We ran r²SCAN on rhombohedral F12Rb6Ru in R-3, No. 148 and found that its unsigned quadrupole coupling constant (QCC) of Ru is 5.69 MHz and its position of the highest-frequency peak in the ruthenium NQR spectrum is 1.71 MHz. We ran r²SCAN on tetragonal AlNi4 in I4/m, No. 87 and found that its unsigned quadrupole coupling constant (QCC) of Al is 0.746 MHz and its position of the highest-frequency peak in the aluminum NQR spectrum is 0.224 MHz. When TaVMo2 in P4/mmm is calculated with r²SCAN, the unsigned quadrupole coupling constant (QCC) of V is 0.725 MHz, the position of the highest-frequency peak in the vanadium NQR spectrum is 0.155 MHz, the electric field gradient Vzz at Mo is 0.54 ×10²¹ V/m², the EFG asymmetry parameter η at the Mo site is 0.00, the unsigned quadrupole coupling constant (QCC) of Mo is 0.289 MHz and the position of the highest-frequency peak in the molybdenum NQR spectrum is 0.087 MHz. When rhombohedral Ca2LaPt9 in R-3m, No. 166 is calculated with r²SCAN, the unsigned quadrupole coupling constant (QCC) of La is 75.7 MHz and the position of the highest-frequency peak in the lanthanum NQR spectrum is 16.2 MHz. We ran r2SCAN+U on monoclinic CuNiO12V4 in C2, No. 5 and found that its unsigned quadrupole coupling constant (QCC) of Ni is 23.5 MHz and its position of the highest-frequency peak in the nickel NQR spectrum is 11.7 MHz. When HfTaGa in Ima2 is calculated with r²SCAN, the unsigned quadrupole coupling constant (QCC) of Ta is 774 MHz, the position of the highest-frequency peak in the tantalum NQR spectrum is 159 MHz, the electric field gradient Vzz at Ga is 6.57 ×10²¹ V/m², the EFG asymmetry parameter η at the Ga site is 0.03, the unsigned quadrupole coupling constant (QCC) of Ga is 27.2 MHz and the position of the highest-frequency peak in the gallium NQR spectrum is 13.6 MHz. We ran r²SCAN on tetragonal Ba2CuSr2 in P4/mmm, No. 123 and found that its unsigned quadrupole coupling constant (QCC) of Cu is 10.7 MHz and its position of the highest-frequency peak in the copper NQR spectrum is 5.34 MHz. When monoclinic GdO6RuSr2 in C2/m, No. 12 is calculated with r²SCAN, the unsigned quadrupole coupling constant (QCC) of Gd is 174 MHz, the position of the highest-frequency peak in the gadolinium NQR spectrum is 89.0 MHz, the electric field gradient Vzz at Ru is 0.75 ×10²¹ V/m², the EFG asymmetry parameter η at the Ru site is 0.43, the unsigned quadrupole coupling constant (QCC) of Ru is 8.38 MHz and the position of the highest-frequency peak in the ruthenium NQR spectrum is 2.43 MHz. When orthorhombic AgCs2NbS4 in Fddd, No. 70 is calculated with r2SCAN+rVV10, the unsigned quadrupole coupling constant (QCC) of S is 7.47 MHz and the position of the highest-frequency peak in the sulfur NQR spectrum is 3.83 MHz. When SrPdInGa in R3m is calculated with r²SCAN, the unsigned quadrupole coupling constant (QCC) of Pd is 123 MHz, the position of the highest-frequency peak in the palladium NQR spectrum is 36.8 MHz, the electric field gradient Vzz at In is 2.60 ×10²¹ V/m², the EFG asymmetry parameter η at the In site is 0.00, the unsigned quadrupole coupling constant (QCC) of In is 48.6 MHz and the position of the highest-frequency peak in the indium NQR spectrum is 8.09 MHz. We ran r²SCAN on monoclinic BaBr2·2H2O in C2/c, No. 15 and found that its unsigned quadrupole coupling constant (QCC) of O is 8.45 MHz, its position of the highest-frequency peak in the oxygen NQR spectrum is 2.31 MHz, its electric field gradient Vzz at Br is -1.07 ×10²¹ V/m², its EFG asymmetry parameter η at the Br site is 0.20, its unsigned quadrupole coupling constant (QCC) of Br is 8.00 MHz and its position of the highest-frequency peak in the bromine NQR spectrum is 4.03 MHz. When orthorhombic GeLaNRh2 in Cmcm, No. 63 is calculated with r²SCAN, the unsigned quadrupole coupling constant (QCC) of N is 1.71 MHz and the position of the highest-frequency peak in the nitrogen NQR spectrum is 1.37 MHz. We ran r2SCAN+rVV10 on trigonal Cl6KNaTe in P312, No. 149 and found that its unsigned quadrupole coupling constant (QCC) of Na is 0.602 MHz, its position of the highest-frequency peak in the sodium NQR spectrum is 0.301 MHz, its electric field gradient Vzz at Te is 0.086 ×10²¹ V/m², its EFG asymmetry parameter η at the Te site is 0.00, its electric field gradient Vzz at Cl is 16.9 ×10²¹ V/m² and its EFG asymmetry parameter η at the Cl site is 0.13. When Mn3CoSi in P213 is calculated with r²SCAN, the unsigned quadrupole coupling constant (QCC) of Co is 32.0 MHz, the position of the highest-frequency peak in the cobalt NQR spectrum is 6.84 MHz, the electric field gradient Vzz at Si is 1.00 ×10²¹ V/m² and the EFG asymmetry parameter η at the Si site is 0.31. We ran r²SCAN on tetragonal AlPdTa in I4mm, No. 107 and found that its unsigned quadrupole coupling constant (QCC) of Pd is 4.18 MHz, its position of the highest-frequency peak in the palladium NQR spectrum is 1.26 MHz, its electric field gradient Vzz at Al is -0.92 ×10²¹ V/m², its EFG asymmetry parameter η at the Al site is 0.00, its unsigned quadrupole coupling constant (QCC) of Al is 3.26 MHz and its position of the highest-frequency peak in the aluminum NQR spectrum is 0.977 MHz. We ran r²SCAN on monoclinic AlCa2O6Ta in C2/m, No. 12 and found that its unsigned quadrupole coupling constant (QCC) of Al is 0.731 MHz, its position of the highest-frequency peak in the aluminum NQR spectrum is 0.204 MHz, its electric field gradient Vzz at Ta is 3.82 ×10²¹ V/m², its EFG asymmetry parameter η at the Ta site is 0.95, its unsigned quadrupole coupling constant (QCC) of Ta is 293 MHz and its position of the highest-frequency peak in the tantalum NQR spectrum is 56.6 MHz. When Zr6TiNb in I4/mmm is calculated with r²SCAN, the unsigned quadrupole coupling constant (QCC) of Nb is 32.4 MHz and the position of the highest-frequency peak in the niobium NQR spectrum is 5.41 MHz. When orthorhombic NbNi2Zn2 in Cmmm, No. 65 is calculated with r²SCAN, the unsigned quadrupole coupling constant (QCC) of Ni is 2.19 MHz, the position of the highest-frequency peak in the nickel NQR spectrum is 1.15 MHz, the electric field gradient Vzz at Zn is -1.73 ×10²¹ V/m², the EFG asymmetry parameter η at the Zn site is 0.49, the unsigned quadrupole coupling constant (QCC) of Zn is 5.10 MHz and the position of the highest-frequency peak in the zinc NQR spectrum is 1.47 MHz. We ran r2SCAN+U on monoclinic MnNa2O6Ru in P21/c, No. 14 and found that its unsigned quadrupole coupling constant (QCC) of Mn is 1.23 MHz, its position of the highest-frequency peak in the manganese NQR spectrum is 0.342 MHz, its electric field gradient Vzz at Ru is 1.24 ×10²¹ V/m², its EFG asymmetry parameter η at the Ru site is 0.29, its unsigned quadrupole coupling constant (QCC) of Ru is 13.7 MHz and its position of the highest-frequency peak in the ruthenium NQR spectrum is 4.05 MHz. When orthorhombic BiCa2SbZn in Cmc21, No. 36 is calculated with r2SCAN+rVV10, the unsigned quadrupole coupling constant (QCC) of Bi is 352 MHz, the position of the highest-frequency peak in the bismuth NQR spectrum is 58.4 MHz, the electric field gradient Vzz at Sb is 15.6 ×10²¹ V/m², the EFG asymmetry parameter η at the Sb site is 0.80, the unsigned quadrupole coupling constant (QCC) of Sb is 205 MHz and the position of the highest-frequency peak in the antimony NQR spectrum is 56.1 MHz. When monoclinic BiCrS2 in P21/m, No. 11 is calculated with r2SCAN+rVV10, the unsigned quadrupole coupling constant (QCC) of Cr is 2.45 MHz and the position of the highest-frequency peak in the chromium NQR spectrum is 1.24 MHz. When monoclinic LiN2NaO6 in C2/c, No. 15 is calculated with r²SCAN, the unsigned quadrupole coupling constant (QCC) of Li is 0.024 MHz, the position of the highest-frequency peak in the lithium NQR spectrum is 0.012 MHz, the electric field gradient Vzz at N is -0.30 ×10²¹ V/m², the EFG asymmetry parameter η at the N site is 0.78, the unsigned quadrupole coupling constant (QCC) of N is 0.146 MHz and the position of the highest-frequency peak in the nitrogen NQR spectrum is 0.138 MHz. When tetragonal Au4GeLa2Zn3 in P-4m2, No. 115 is calculated with r²SCAN, the unsigned quadrupole coupling constant (QCC) of Ge is 23.0 MHz and the position of the highest-frequency peak in the germanium NQR spectrum is 3.83 MHz. We ran r²SCAN on monoclinic H4IrMgNa in P21/m, No. 11 and found that its unsigned quadrupole coupling constant (QCC) of Mg is 14.0 MHz and its position of the highest-frequency peak in the magnesium NQR spectrum is 3.93 MHz.